GaIn2P3 (P3m1, trigonal) by GGA-PBEsol -> bulk modulus K 71 GPa
BaAuInBi (Cmcm) by r²SCAN+rVV10 -> total magnetic moment per atom 0.00 μB/atom
O3RhSc (R-3, rhombohedral) by r²SCAN+rVV10 -> mass density 5.89 g cm⁻³, formation energy ΔE_cp relative to the most competing phases 75 meV per atom, energy of cohesion 6.07 eV atom⁻¹
Co5Y (P6/mmm, hexagonal) by r²SCAN -> mass density 7.68 g cm⁻³, energy of cohesion 4.71 eV atom⁻¹, density of states at the Fermi level 0.87 per eV per atom; vs experimental value: density = 7.618 g/cm³ (CaCu5 type, X-ray density)